Simulation summary

amorphous Ge47Se53 by r2SCAN+rVV10 (remark: a learned potential made the glass) => density 4.691 g/cm³, Young's modulus 27.506 GPa, mean coordination 2.930, mean bond length 2.475 Å, formation energy -0.138 eV/atom
a-Ti₀.₅₉Ba₀.₂₄Ta₀.₁₇O₁.₈₄₅ by r2SCAN+rVV10 (remark: a learned potential made the glass) => density 5.157 g/cm³, Young's modulus 88.777 GPa, mean coordination of the cations 6.310, mean bond length 2.241 Å, formation energy -3.319 eV/atom
amorphous Ge20Ag19Te61 by r2SCAN+rVV10 (remark: a learned potential made the glass) => density 6.26 g/cm³
Nb9As2S10 [P-62m] by B3LYP => density 5.69 g/cm³
VGaSe₄ [P1] by DFT (PBEsol) => density 5.990 g/cm³, mean distance to the nearest neighbour 2.429 Å, lattice constant a 8.289 Å, lattice constant b 8.304 Å, lattice constant c 8.837 Å
In₂Sc₃La₂N₇ [R3m] by r2SCAN meta-GGA => density 6.456 g/cm³, mean distance to the nearest neighbour 2.355 Å, lattice constant a 3.387 Å, lattice constant c 57.51 Å, mean distance from the La site to its 6 nearest neighbours 2.522 Å
Ba₂₁Ge₂O₅ [Fd3̄m] by r2SCAN meta-GGA => density 4.33 g/cm³
dibarium nitride (Ba₂N) [R3̄m] by optB86b-vdW => density 4.74 g/cm³, energy above competing phases -17 meV/atom, states at Fermi level 0.77 per eV per atom